Simulation summary

formula; space group; theory; remark; total magnetic moment per formula unit [μB]
NbS₂₆Ti₆V₇; No. 147; r2SCAN meta-GGA; the magnetic order is undecided; 11.24
CoKSe₂; No. 15; vdW-DF-C09; not the ground state; 0.00
CsMnCl₃ (caesium manganese chloride); No. 166; DFT (PBE); -; 0.00
wurtzite-stannite CZSiS; -; HSE06 hybrid DFT; -; 0.00
F₆GaTl₃; No. 14; r²SCAN+rVV10; -; 0.00
FePt2Ni; P4/mmm; DFT-LDA; -; 4.62
C₄CuK₃; No. 132; r2SCAN meta-GGA; -; 0.00
Pt₂SSe₅V; No. 8; HSE06+D3(BJ); another spin order may be lower; 1.00
CoFePd; No. 156; DFT (PBEsol); another spin order may be lower; 4.66
LuOBr; Pmmn; r²SCAN+D4; -; 0.00
InOsO4; P2/c; r2SCAN meta-GGA; -; 0.00
aurostibite (gold diantimonide); -; r2SCAN meta-GGA; -; 0.00
O₅SiSn₃; No. 62; r²SCAN+rVV10; -; 0.00
layered double perovskite CdCl₁₂Cs₄Sb₂; -; r²SCAN+rVV10; -; 0.00
BaFe₂LuO₅; No. 123; PBEsol+SOC; another spin order may be lower; 6.83
CrCs₂HgS₄; No. 82; DFT (PBE); -; 2.0
C₄N₄Na₂Pd; No. 82; HSE06 hybrid DFT; -; 0.00
USbS4; C2/m; r²SCAN+rVV10; -; 0.00
Sr5In2Al3Sn; P-6m2; r2SCAN meta-GGA; -; 0.00
Ta2Cr3NbC6; Pmmm; LAK; another spin order may be lower; 7.49
HfNbS₆V; No. 146; optB88-vdW; another spin order may be lower; 1.63
Ni2CoPb; F-43m; r2SCAN meta-GGA; another spin order may be lower; 2.3
Ba₂SnTe₃; No. 164; r²SCAN+rVV10; -; 0.00
CaSO₄ (anhydrous calcium sulfate); No. 174; r2SCAN meta-GGA; -; 0.00